Computed values

Within r²SCAN+U, the VCuO3 (100) surface (space group P-1, no. 2) (on: cation) is found to have a cation-site CO adsorption energy of -0.94 eV, a cation-site H2O adsorption energy of -0.21 eV and a CO adsorption energy minus H2O adsorption energy on a metal/metalloid cation of -0.73 eV.